Simulation summary

| crystal | symmetry | system | functional | remark | result |
|---|---|---|---|---|---|
| MnRuIr$_3$ | C2/m, No. 12 | - | r2SCAN meta-GGA | - | N(E$_F$) 0.84 per eV per atom |
| tetragonal Zn$_3$P$_2$ | - | ε_[001] = -2.4%, uniaxial | PET-OMat-S+D3(BJ) (machine-learned potential) | - | ΔE vs. the undeformed cell 2.072 meV/atom; tension-positive uniaxial stress -1.492 GPa |
| BaCu$_2$GeS$_4$ | P3$_1$21, No. 152 | F$_{\mathrm{S}}$ center, Wyckoff 6c, x = 0.05, y = 0.53, z = 0.05, in the chemical potential limit that most favors the defect | r2SCAN with HSE06 band edges | - | defect formation energy ΔH$_D$,q (q = +1, E$_F$ = E$_V$) 0.60 eV; defect formation energy ΔH$_D$,q (q = 0, E$_F$ = E$_V$) 2.19 eV; defect formation energy ΔH$_D$,q (q = -1, E$_F$ = E$_V$) 3.18 eV |
| Fr$_2$NaYbI$_6$ | Fm-3m, No. 225 | - | HSE06 hybrid DFT | - | calculated E$_g$^dir 1.44 eV |
| Ba$_2$La$_4$CuPtO$_{10}$ | Cmmm, No. 65 | - | r2SCAN+U | the magnetic order is undecided | site magnetic moment (max.) 0.63 Bohr magnetons; magnetization 0.04 T; energy gain of the FM state over the most stable alternative spin configuration 0.0 meV per magnetic atom |
| TiNbNi$_2$Si$_4$ | P4mm, No. 99 | - | r2SCAN+SOC | - | orbital magnetic moment of titanium with spins along c 0.003 Bohr magnetons; orbital magnetic moment of niobium with spins along c 0.003 Bohr magnetons; orbital magnetic moment of nickel with spins along c 0.026 Bohr magnetons; m$_{orb}$(Ti) for M ∥ a -0.003 Bohr magnetons |
| 3R-CuInO$_2$ | - | +2.4% [11-20]/[1-100] shear strain | DFT (PBEsol) | - | wavenumber of the lowest-lying optical phonon at the Brillouin zone centre (negative if imaginary) 125.0 cm-1 |
| 4H-SiC | P63mc | B on C's site next to Be on Si's site | r2SCAN meta-GGA | B_C–Be_Si can rearrange into a lower defect | double acceptor level (-2/-1) above E$_v$ 1.61 eV; triple acceptor level (-3/-2) above E$_v$ 2.65 eV |